Calculated properties

Ba2Ca3Al3Ge4 (P-62m) was studied in DFT-r2SCAN, where its R at λ = 450 nm equals 44 %, its R at λ = 550 nm equals 41 %, its R at λ = 633 nm equals 37 % and its R at λ = 650 nm equals 37 %.
Ti2Ru5GeB2 (P4/mbm) was studied in DFT-r2SCAN, where its R at λ = 450 nm equals 52 %, its R at λ = 550 nm equals 54 %, its R at λ = 633 nm equals 55 % and its R at λ = 650 nm equals 55 %.
RhIr3 (Cmmm) was studied in DFT-r2SCAN, where its R at λ = 450 nm equals 77 %, its R at λ = 550 nm equals 76 %, its R at λ = 633 nm equals 76 % and its R at λ = 650 nm equals 76 %.
LaPd2Bi2 (P21/m) was studied in r²SCAN+rVV10, where its R at λ = 450 nm equals 47 %, its R at λ = 550 nm equals 50 %, its R at λ = 633 nm equals 49 % and its R at λ = 650 nm equals 49 %.
Within DFT-r2SCAN, YCuGa4 (Cmcm) is found to have a R at λ = 450 nm of 66 %, a R at λ = 550 nm of 66 %, a R at λ = 633 nm of 66 % and a R at λ = 650 nm of 66 %.
Within DFT-r2SCAN, LiPt2 (Fd-3m) is found to have a R at λ = 450 nm of 66 %, a R at λ = 550 nm of 76 %, a R at λ = 633 nm of 74 % and a R at λ = 650 nm of 74 %.
ScHf3C2Se2 (P3m1) was studied in DFT-r2SCAN, where its R at λ = 450 nm equals 36 %, its R at λ = 550 nm equals 40 %, its R at λ = 633 nm equals 44 % and its R at λ = 650 nm equals 46 %.
Within DFT-r2SCAN, Mg2Pd6H (Fm-3m) is found to have a R at λ = 450 nm of 57 %, a R at λ = 550 nm of 53 %, a R at λ = 633 nm of 50 % and a R at λ = 650 nm of 51 %.
Within DFT-r2SCAN, Ca3Ni4Cu2 (C2/m) is found to have a R at λ = 450 nm of 50 %, a R at λ = 550 nm of 54 %, a R at λ = 633 nm of 56 % and a R at λ = 650 nm of 57 %.
La5S6 (C2/m) was studied in r²SCAN+rVV10, where its R at λ = 450 nm equals 13 %, its R at λ = 550 nm equals 11 %, its R at λ = 633 nm equals 7 % and its R at λ = 650 nm equals 7 %.
Within DFT-r2SCAN, PdAuAl (P-62m) is found to have a R at λ = 450 nm of 62 %, a R at λ = 550 nm of 61 %, a R at λ = 633 nm of 64 % and a R at λ = 650 nm of 63 %.
Within DFT-r2SCAN, ZrTiNi (P4/nmm) is found to have a R at λ = 450 nm of 49 %, a R at λ = 550 nm of 51 %, a R at λ = 633 nm of 54 % and a R at λ = 650 nm of 54 %.